With SevenNet-l3i5 (machine-learned potential), we obtain for zircon-type titanium orthosilicate a cell volume (24 atoms) of 239.2 Å³.
With r2SCAN, we obtain for SrMg<sub>3</sub>Sn<sub>2</sub> [C2/m] a cell volume of 976.7 Å³ and a number of atoms in the cell of 36.
With r2SCAN+rVV10, we obtain for Rb2HgI2Cl2 [P21/m] a cell volume of 508.9 Å³ and a number of atoms in the cell of 14.
With r2SCAN+rVV10, we obtain for Na3RhF6 [Fm-3m] a cell volume of 540.8 Å³ and a number of formula units Z of 4.
With GFN1-xTB (tight binding), we obtain for MoNbS4 [P-6m2] a cell volume of 102.2 Å³ and a number of formula units Z of 1.
Calculations on YAl2InN4 [P2/m] with PBEsol yield a cell volume of 86.60 Å³ and a number of formula units Z of 1.
With r2SCAN, we obtain for BaPt2Al [P63/mmc] a cell volume (8 atoms) of 189.0 Å³.
Calculations on Au<sub>2</sub>HgSiSe<sub>2</sub>Te<sub>2</sub> [Fmm2] with r2SCAN yield a cell volume (Z = 4) of 905.3 Å³ and a volume per atom of 28.29 Å³.